| formula | space group | system | theory | remark | result |
|---|---|---|---|---|---|
| NaErP4O12 | P21/c | - | DFT-r2SCAN | - | hole effective mass perpendicular to the ab plane 3.7 m_e; b-axis hole mass m<sub>h</sub>,b 10 m_e |
| CsTiO6Cl | P312 | - | DFT-r2SCAN | - | electron effective mass 0.86 m_e |
| tetragonal Cs<sub>2</sub>ThCl<sub>5</sub>I | I4mm | - | MACE-MPA-0 (machine-learned potential) | - | atomic volume 42.1 Å^3/atom |
| Rh2AuGa2 | P4/mbm | - | DFT-r2SCAN | - | Ga 4p PDOS per atom integrated over occupied states 2.1; centre of gravity of the occupied Ga 4p states with respect to the Fermi energy -4.15 eV |
| cubic NaCaCrH<sub>6</sub> | F-43m | neutral calcium vacancy defect, 36 atoms/cell | PBEsol+DMFT | - | maximum long-time d-shell magnetic moment in the paramagnetic phase 2.748 Bohr magnetons; largest instantaneous d-shell magnetic moment 3.035 Bohr magnetons |
| tetragonal WNiRhIr | I-4m2 | - | DFT-r2SCAN | - | V<sub>zz</sub> at the W nucleus -6.31 ×10²¹ V/m²; η<sub>Q</sub>(W) 0.00; V<sub>zz</sub> at the Ni nucleus -1.90 ×10²¹ V/m²; η<sub>Q</sub>(Ni) 0.00; magnitude of the Ni quadrupole coupling constant 7.43 MHz; position of the highest-frequency peak in the nickel NQR spectrum 3.72 MHz |
| monoclinic Y<sub>3</sub>RhGe<sub>3</sub> | C2/m | - | DFT-r2SCAN | - | volume-specific absorption cross-section σ<sub>abs</sub>/V of a small sphere in H₂O (400–700 nm) 14 μm²/μm³; volume-specific absorption cross-section σ<sub>abs</sub>/V of a small sphere in H₂O (700–1350 nm) 7.3 μm²/μm³ |
| rhombohedral CdAl<sub>4</sub>P<sub>4</sub>Se | R3m | conduction-band electrons | r²SCAN with spin–orbit coupling | - | largest ratio of power factor to scattering time at 300 K 8.9 ×10¹⁰ W/(m K² s); largest ratio of power factor to scattering time at 600 K 22 ×10¹⁰ W/(m K² s); largest ratio of power factor to scattering time at 900 K 34 ×10¹⁰ W/(m K² s) |
| cubic NbNiSn | F-43m | external pressure of 3 GPa | HSE12s | without LO-TO splitting | highest optical phonon frequency at Γ 233 cm^-1 |
| CuAu-ordered CuInS2 | P-4m2 | at 300 K | DFT-r2SCAN | - | 100 × F<sub>cubic</sub>/F<sub>harmonic</sub> at classical thermal displacements 22; percentage share of four-phonon interactions in the scattering of heat-conducting phonons 23; percentage of κ<sub>lat</sub> carried by phonon coherences 1 |
| orthorhombic Sr<sub>3</sub>Ge<sub>5</sub> | Cmcm | - | DFT-r2SCAN | - | ⟨V<sub>Bader</sub>⟩(Sr) 20.2 Å3; ⟨V<sub>Bader</sub>⟩(Ge) 29.1 Å3 |
| monoclinic BaCu<sub>3</sub>Si<sub>2</sub> | C2/m | - | DFT-r2SCAN | - | width of the photon-energy range with hyperbolic dispersion 0.00 eV; mean interband ε″ (800–2500 nm) 26 |
| rhombohedral K<sub>2</sub>Ti(OH)<sub>6</sub> | R-3 | - | DFT-r2SCAN | - | ρ<sub>calc</sub> 2.57 g/cm^3; energy above the lowest-energy combination of other phases 6 meV atom⁻¹; E<sub>coh</sub> 4.21 eV atom⁻¹ |
| cubic Y<sub>3</sub>Pd<sub>20</sub>Ge<sub>6</sub> | Fm-3m | - | DFT-r2SCAN | - | optical reflectivity R at 450 nm 46 %; optical reflectivity R at 550 nm 43 %; optical reflectivity R at 633 nm 52 %; optical reflectivity R at 650 nm 55 % |
| monoclinic TlCdVCl<sub>6</sub> | C2/c | - | r²SCAN+U+rVV10 | - | ⟨V<sub>Bader</sub>⟩(Tl) 32.2 Å3; ⟨V<sub>Bader</sub>⟩(Cd) 15.9 Å3; ⟨V<sub>Bader</sub>⟩(V) 9.4 Å3; ⟨V<sub>Bader</sub>⟩(Cl) 31.1 Å3 |
| cubic NiCu<sub>3</sub> | Pm-3m | Mn at infinite dilution | DFT-r2SCAN | it replaces Cu | solution energy E<sub>sol</sub> at solute saturation 0.32 eV; solute-induced volume change 2.7 Å³ per solute atom; magnetic moment of the solute atom 3.7 Bohr magnetons |
| orthorhombic Ag<sub>7</sub>O<sub>8</sub>(NO<sub>3</sub>) | Fmm2 | - | DFT-r2SCAN | - | interband ε<sub>2</sub> at 0.5 eV 9.4; interband ε<sub>2</sub> at 0.75 eV 5.6; interband ε<sub>2</sub> at 1 eV 14; interband ε<sub>2</sub> at 1.25 eV 9.0; interband ε<sub>2</sub> at 1.5 eV 8.3; interband ε<sub>2</sub> at 2 eV 9.1 |
| Ga2TeSe | P4mm | - | MACE-MPA-0 (machine-learned potential) | - | bulk modulus B<sub>0</sub> 39 GPa |
| orthorhombic Sc<sub>3</sub>Mg<sub>13</sub> | Amm2 | - | DFT-r2SCAN | metallic, and in good metals electrons carry most of the heat | ratio of bulk to shear moduli (K/G) 2.21; compressional wave velocity 5.85 km/s; shear wave velocity 3.11 km/s; v<sub>m</sub> 3.48 km/s; Debye temperature (Θ<sub>D</sub>) 365 K; minimal lattice thermal conductivity (k<sub>min</sub>) 0.83 W/(m K) |
| hexagonal Y<sub>2</sub>FeCo<sub>3</sub> | P6<sub>3</sub>/mmc | - | DFT-r2SCAN | - | magnitude of the Co quadrupole coupling constant 7.76 MHz; position of the highest-frequency peak in the cobalt NQR spectrum 1.50 MHz |
| rhombohedral Cd<sub>2</sub>GaSbO<sub>6</sub> | R3 | - | DFT-r2SCAN | - | electron DOS mass m<sub>de</sub> 0.21 m_e; effective density of states in the conduction band at 300 K 2.3e+18 cm^-3; energy separation to the next conduction band 3.27 eV; hole effective mass m<sub>h</sub>* 2.2 m_e; hole DOS mass m<sub>dh</sub> 3.5 m_e; valence band effective density of states N<sub>v</sub> at 300 K 1.7e+20 cm^-3 |
| V2MoTe2Se4 | P3m1 | - | r²SCAN+rVV10 | - | calculated E<sub>g</sub> (with SOC) 0.00 eV |
| tetragonal SrAu<sub>3</sub>Ga | P4/nmm | - | SevenNet-0 (machine-learned potential) | - | formation energy per atom -0.58 eV atom⁻¹ |
| monoclinic Ca<sub>2</sub>ZnSi<sub>2</sub> | C2/m | - | DFT-r2SCAN | - | shear modulus 42.2 GPa; Young's modulus 101 GPa; Poisson's ratio 0.20; ρ<sub>calc</sub> 3.02 g/cm^3; bulk modulus 54.1 GPa; universal elastic anisotropy index 0.50 |
| monoclinic ZrO2 | P21/c | Nb on Zr's site next to Si on Zr's site | DFT-HSE06 | - | net magnetic moment of the defect with charge +2 1 Bohr magnetons; net magnetic moment of the defect with charge +1 0 Bohr magnetons; net magnetic moment of the defect with charge 0 1 Bohr magnetons; net magnetic moment of the defect with charge -1 2 Bohr magnetons; net magnetic moment of the defect with charge -3 2 Bohr magnetons |
| triclinic C<sub>6</sub>H<sub>5</sub>IN<sub>2</sub>O<sub>2</sub> | P-1 | - | r²SCAN+rVV10 | - | electron DOS mass m<sub>de</sub> 7.3 m_e; effective density of states in the conduction band at 300 K 5e+20 cm^-3; energy separation to the next conduction band 0.13 eV; hole effective mass m<sub>h</sub>* 7.3 m_e; hole DOS mass m<sub>dh</sub> 8.6 m_e; valence band effective density of states N<sub>v</sub> at 300 K 6.3e+20 cm^-3 |
| Ba2Fe3O7 | Cmc21 | - | DFT-r2SCAN | - | formation energy per atom -2.06 eV atom⁻¹ |
| W3MoSe8 | P-6m2 | - | r²SCAN with spin–orbit coupling | The undoped crystal's own electrons and holes change the coefficient by 10 μV/K or more up to 10¹⁸ per cm³ at 900 K, and the second set's often at heavier doping and lower temperature too. Those values hang on the gap, and on giving electrons and holes the same relaxation time. r2SCAN usually makes a gap too narrow. HSE06 gives these bands a gap of 1.31 eV | thermopower S (undoped, T = 600 K) -90 μV K⁻¹; thermopower S (undoped, T = 900 K) -8 μV K⁻¹ |
| Ba3Gd2IrO9 | P-3m1 | - | DFT-r2SCAN | - | Ba 5p PDOS per atom integrated over occupied states 5.9; Ba 5p-band center vs. VBM (occupied states) -11.52 eV; Gd 5d PDOS per atom integrated over occupied states 1.4; Gd 5d-band center vs. VBM (occupied states) -2.51 eV; Gd 4f PDOS per atom integrated over occupied states 7.1; Gd 4f-band center vs. VBM (occupied states) -1.88 eV |
| cubic ordered Cs<sub>0.5</sub>Rb<sub>0.5</sub>Br<sub>0.5</sub>Cl<sub>0.5</sub> | F-43m | - | r²SCAN+rVV10 | - | electron DOS mass m<sub>de</sub> 0.34 m_e; effective density of states in the conduction band at 300 K 5e+18 cm^-3; energy separation to the next conduction band 0.42 eV; hole effective mass m<sub>h</sub>* 2.4 m_e; hole DOS mass m<sub>dh</sub> 8.5 m_e; valence band effective density of states N<sub>v</sub> at 300 K 6.2e+20 cm^-3 |
| tetragonal CuMgCoO<sub>3</sub> | P4/nmm | - | r²SCAN+U | - | formation energy per atom -1.64 eV atom⁻¹ |
| tetragonal Ag<sub>6</sub>SiO<sub>4</sub>(SeO<sub>4</sub>) | I4<sub>1</sub>/amd | - | HSE06 with spin–orbit coupling | - | undoped electrical conductivity over relaxation time along the a axis at 600 K 0.0015 ×10¹⁸ per Ω m s; undoped electrical conductivity over relaxation time along the a axis at 900 K 0.037 ×10¹⁸ per Ω m s; σ<sub>c</sub>/τ (undoped, 600 K) 0.0017 ×10¹⁸ per Ω m s; σ<sub>c</sub>/τ (undoped, 900 K) 0.043 ×10¹⁸ per Ω m s |